Simulation summary

IrCu2 in P-3m1 | DFT-r2SCAN | intraband plasma frequency: 6.72 eV | √⟨v_F²⟩: 5.82 ×10⁵ m/s | ρ0 × λ: 7.84 ×10⁻¹⁶ Ω m² | lowest free-carrier plasma energy: 6.11 eV | maximum plasma frequency: 7.01 eV | ρλ along the most favorable axis: 7.35 ×10⁻¹⁶ Ω m²
Ti10AuSb5 in I422 | DFT-r2SCAN | intraband plasma frequency: 1.85 eV | √⟨v_F²⟩: 1.95 ×10⁵ m/s | ρ0 × λ: 30.9 ×10⁻¹⁶ Ω m² | lowest free-carrier plasma energy: 1.10 eV | maximum plasma frequency: 2.80 eV | ρλ along the most favorable axis: 15.0 ×10⁻¹⁶ Ω m²
CsHg2Np3Cl12 in C2/m | r2SCAN+U | intraband plasma frequency: 0.36 eV | √⟨v_F²⟩: 1.57 ×10⁵ m/s | ρ0 × λ: 840 ×10⁻¹⁶ Ω m² | lowest free-carrier plasma energy: 0.03 eV | maximum plasma frequency: 0.58 eV | ρλ along the most favorable axis: 396 ×10⁻¹⁶ Ω m²
Ta3VO8 in Cm | r2SCAN+U | intraband plasma frequency: 1.95 eV | √⟨v_F²⟩: 5.14 ×10⁵ m/s | ρ0 × λ: 73.0 ×10⁻¹⁶ Ω m² | lowest free-carrier plasma energy: 0.31 eV | maximum plasma frequency: 2.97 eV | ρλ along the most favorable axis: 33.1 ×10⁻¹⁶ Ω m²
Zr5HgIn4 in P4/mmm | DFT-r2SCAN | intraband plasma frequency: 4.39 eV | √⟨v_F²⟩: 5.16 ×10⁵ m/s | ρ0 × λ: 13.8 ×10⁻¹⁶ Ω m² | lowest free-carrier plasma energy: 2.83 eV | maximum plasma frequency: 4.99 eV | ρλ along the most favorable axis: 10.8 ×10⁻¹⁶ Ω m²
La2MgCu3 in P-3m1 | DFT-r2SCAN | intraband plasma frequency: 2.97 eV | √⟨v_F²⟩: 3.34 ×10⁵ m/s | ρ0 × λ: 19.5 ×10⁻¹⁶ Ω m² | lowest free-carrier plasma energy: 2.67 eV | maximum plasma frequency: 3.51 eV | ρλ along the most favorable axis: 14.9 ×10⁻¹⁶ Ω m²
Cu2AgZn in Cmcm | DFT-r2SCAN | intraband plasma frequency: 8.01 eV | √⟨v_F²⟩: 11.3 ×10⁵ m/s | ρ0 × λ: 9.06 ×10⁻¹⁶ Ω m² | lowest free-carrier plasma energy: 7.20 eV | maximum plasma frequency: 9.14 eV | ρλ along the most favorable axis: 7.13 ×10⁻¹⁶ Ω m²
Ba3Pt4In2 in C2/m | DFT-r2SCAN | intraband plasma frequency: 3.07 eV | √⟨v_F²⟩: 5.32 ×10⁵ m/s | ρ0 × λ: 28.8 ×10⁻¹⁶ Ω m² | lowest free-carrier plasma energy: 2.26 eV | maximum plasma frequency: 3.62 eV | ρλ along the most favorable axis: 21.3 ×10⁻¹⁶ Ω m²
SrPtSn in Pnma | DFT-r2SCAN | intraband plasma frequency: 3.41 eV | √⟨v_F²⟩: 5.38 ×10⁵ m/s | ρ0 × λ: 24.0 ×10⁻¹⁶ Ω m² | lowest free-carrier plasma energy: 2.84 eV | maximum plasma frequency: 3.85 eV | ρλ along the most favorable axis: 19.7 ×10⁻¹⁶ Ω m²
MgAu14Zn in P4/mmm | DFT-r2SCAN | intraband plasma frequency: 7.34 eV | √⟨v_F²⟩: 11.2 ×10⁵ m/s | ρ0 × λ: 10.5 ×10⁻¹⁶ Ω m² | lowest free-carrier plasma energy: 7.19 eV | maximum plasma frequency: 7.42 eV | ρλ along the most favorable axis: 10.4 ×10⁻¹⁶ Ω m²
Rb5PdAs2 in P63/mmc | r2SCAN+rVV10 | intraband plasma frequency: 0.48 eV | √⟨v_F²⟩: 1.20 ×10⁵ m/s | ρ0 × λ: 267 ×10⁻¹⁶ Ω m² | lowest free-carrier plasma energy: 0.18 eV | maximum plasma frequency: 0.58 eV | ρλ along the most favorable axis: 188 ×10⁻¹⁶ Ω m²
Nb2RuZn3 in P63/mmc | DFT-r2SCAN | intraband plasma frequency: 2.97 eV | √⟨v_F²⟩: 2.52 ×10⁵ m/s | ρ0 × λ: 15.6 ×10⁻¹⁶ Ω m² | lowest free-carrier plasma energy: 2.85 eV | maximum plasma frequency: 3.19 eV | ρλ along the most favorable axis: 13.3 ×10⁻¹⁶ Ω m²
CuMnCrSe4 in Imma | DFT-r2SCAN | intraband plasma frequency: 2.03 eV | √⟨v_F²⟩: 3.27 ×10⁵ m/s | ρ0 × λ: 40.9 ×10⁻¹⁶ Ω m² | lowest free-carrier plasma energy: 1.75 eV | maximum plasma frequency: 2.46 eV | ρλ along the most favorable axis: 29.2 ×10⁻¹⁶ Ω m²
Sc3Ni2In in P4/mmm | DFT-r2SCAN | intraband plasma frequency: 5.12 eV | √⟨v_F²⟩: 5.40 ×10⁵ m/s | ρ0 × λ: 10.4 ×10⁻¹⁶ Ω m² | lowest free-carrier plasma energy: 4.87 eV | maximum plasma frequency: 5.24 eV | ρλ along the most favorable axis: 9.73 ×10⁻¹⁶ Ω m²
Ba2Bi3 in Immm | r2SCAN+rVV10 | intraband plasma frequency: 3.73 eV | √⟨v_F²⟩: 6.68 ×10⁵ m/s | ρ0 × λ: 26.9 ×10⁻¹⁶ Ω m² | lowest free-carrier plasma energy: 1.04 eV | maximum plasma frequency: 5.70 eV | ρλ along the most favorable axis: 12.7 ×10⁻¹⁶ Ω m²
Sr2Zn4GaSn3 in P-4m2 | DFT-r2SCAN | intraband plasma frequency: 4.37 eV | √⟨v_F²⟩: 8.61 ×10⁵ m/s | ρ0 × λ: 24.6 ×10⁻¹⁶ Ω m² | lowest free-carrier plasma energy: 1.80 eV | maximum plasma frequency: 5.19 eV | ρλ along the most favorable axis: 18.0 ×10⁻¹⁶ Ω m²
SrAgAu2Ga in I-4m2 | DFT-r2SCAN | intraband plasma frequency: 5.18 eV | √⟨v_F²⟩: 8.52 ×10⁵ m/s | ρ0 × λ: 16.0 ×10⁻¹⁶ Ω m² | lowest free-carrier plasma energy: 4.45 eV | maximum plasma frequency: 5.50 eV | ρλ along the most favorable axis: 14.0 ×10⁻¹⁶ Ω m²
BaRh2In2 in P4/nmm | DFT-r2SCAN | intraband plasma frequency: 2.95 eV | √⟨v_F²⟩: 4.26 ×10⁵ m/s | ρ0 × λ: 26.0 ×10⁻¹⁶ Ω m² | lowest free-carrier plasma energy: 2.11 eV | maximum plasma frequency: 3.29 eV | ρλ along the most favorable axis: 20.7 ×10⁻¹⁶ Ω m²
SrPd3P in P4/nmm | DFT-r2SCAN | intraband plasma frequency: 3.29 eV | √⟨v_F²⟩: 4.11 ×10⁵ m/s | ρ0 × λ: 20.3 ×10⁻¹⁶ Ω m² | lowest free-carrier plasma energy: 3.24 eV | maximum plasma frequency: 3.39 eV | ρλ along the most favorable axis: 16.7 ×10⁻¹⁶ Ω m²
YPd3Ge2 in P6_3/mmc | DFT-r2SCAN | intraband plasma frequency: 5.24 eV | √⟨v_F²⟩: 6.67 ×10⁵ m/s | ρ0 × λ: 12.9 ×10⁻¹⁶ Ω m² | lowest free-carrier plasma energy: 2.89 eV | maximum plasma frequency: 6.08 eV | ρλ along the most favorable axis: 9.91 ×10⁻¹⁶ Ω m²
BaPdIn2Ge in I4mm | DFT-r2SCAN | intraband plasma frequency: 4.90 eV | √⟨v_F²⟩: 7.66 ×10⁵ m/s | ρ0 × λ: 16.0 ×10⁻¹⁶ Ω m² | lowest free-carrier plasma energy: 4.40 eV | maximum plasma frequency: 5.13 eV | ρλ along the most favorable axis: 14.5 ×10⁻¹⁶ Ω m²
Y6NiTe5 in C2/m | r2SCAN+rVV10 | intraband plasma frequency: 1.29 eV | √⟨v_F²⟩: 2.57 ×10⁵ m/s | ρ0 × λ: 85.1 ×10⁻¹⁶ Ω m² | lowest free-carrier plasma energy: 1.25 eV | maximum plasma frequency: 1.32 eV | ρλ along the most favorable axis: 76.9 ×10⁻¹⁶ Ω m²
ScZrAl2 in Cmmm | DFT-r2SCAN | intraband plasma frequency: 3.85 eV | √⟨v_F²⟩: 4.16 ×10⁵ m/s | ρ0 × λ: 14.8 ×10⁻¹⁶ Ω m² | lowest free-carrier plasma energy: 3.73 eV | maximum plasma frequency: 4.04 eV | ρλ along the most favorable axis: 14.3 ×10⁻¹⁶ Ω m²
Y3Sc4S8 in C2/m | DFT-r2SCAN | intraband plasma frequency: 4.14 eV | √⟨v_F²⟩: 5.81 ×10⁵ m/s | ρ0 × λ: 18.0 ×10⁻¹⁶ Ω m² | lowest free-carrier plasma energy: 4.10 eV | maximum plasma frequency: 4.17 eV | ρλ along the most favorable axis: 17.6 ×10⁻¹⁶ Ω m²
La5Mg4Zn in P4/mmm | DFT-r2SCAN | intraband plasma frequency: 2.84 eV | √⟨v_F²⟩: 3.39 ×10⁵ m/s | ρ0 × λ: 23.3 ×10⁻¹⁶ Ω m² | lowest free-carrier plasma energy: 2.81 eV | maximum plasma frequency: 2.86 eV | ρλ along the most favorable axis: 22.6 ×10⁻¹⁶ Ω m²
Sc4Rh2Pt3 in C2/m | DFT-r2SCAN | intraband plasma frequency: 3.67 eV | √⟨v_F²⟩: 4.69 ×10⁵ m/s | ρ0 × λ: 18.2 ×10⁻¹⁶ Ω m² | lowest free-carrier plasma energy: 3.48 eV | maximum plasma frequency: 4.01 eV | ρλ along the most favorable axis: 15.8 ×10⁻¹⁶ Ω m²
HgBi2 in C2/c | r2SCAN+rVV10 | intraband plasma frequency: 8.28 eV | √⟨v_F²⟩: 14.2 ×10⁵ m/s | ρ0 × λ: 10.5 ×10⁻¹⁶ Ω m² | lowest free-carrier plasma energy: 8.00 eV | maximum plasma frequency: 8.82 eV | ρλ along the most favorable axis: 9.07 ×10⁻¹⁶ Ω m²
Zr4FeAl in P4/mcc | DFT-r2SCAN | intraband plasma frequency: 2.06 eV | √⟨v_F²⟩: 1.84 ×10⁵ m/s | ρ0 × λ: 24.2 ×10⁻¹⁶ Ω m² | lowest free-carrier plasma energy: 1.67 eV | maximum plasma frequency: 2.66 eV | ρλ along the most favorable axis: 15.4 ×10⁻¹⁶ Ω m²
Ce5Al in P6/mmm | DFT-r2SCAN | intraband plasma frequency: 1.88 eV | √⟨v_F²⟩: 1.37 ×10⁵ m/s | lowest free-carrier plasma energy: 1.81 eV | maximum plasma frequency: 2.01 eV
Pd8AlGe2 in C2/m | DFT-r2SCAN | intraband plasma frequency: 4.73 eV | √⟨v_F²⟩: 5.59 ×10⁵ m/s | ρ0 × λ: 12.9 ×10⁻¹⁶ Ω m² | lowest free-carrier plasma energy: 4.21 eV | maximum plasma frequency: 5.19 eV | ρλ along the most favorable axis: 11.4 ×10⁻¹⁶ Ω m²
Na2TlIn6 in R-3m | DFT-r2SCAN | intraband plasma frequency: 4.89 eV | √⟨v_F²⟩: 8.14 ×10⁵ m/s | ρ0 × λ: 17.9 ×10⁻¹⁶ Ω m² | lowest free-carrier plasma energy: 4.39 eV | maximum plasma frequency: 5.74 eV | ρλ along the most favorable axis: 14.2 ×10⁻¹⁶ Ω m²
Au3Sn2Bi2 in C2/m | r2SCAN+rVV10 | intraband plasma frequency: 5.75 eV | √⟨v_F²⟩: 9.06 ×10⁵ m/s | ρ0 × λ: 14.5 ×10⁻¹⁶ Ω m² | lowest free-carrier plasma energy: 4.48 eV | maximum plasma frequency: 6.70 eV | ρλ along the most favorable axis: 11.4 ×10⁻¹⁶ Ω m²